Calculated properties

Compound & Space group & Method & Valence-band spin splitting Δ_v [meV] & Spin-orbit-induced spin splitting in the conduction band [meV] \\
\hline
C14H8Br2O2 & P21212 & r2SCAN + spin-orbit coupling & 0.00 & 0.00 \\